First-principles data

orthorhombic alpha-CuSCN by BLYP → conventional cell volume (Z = 8) 578.6 Å³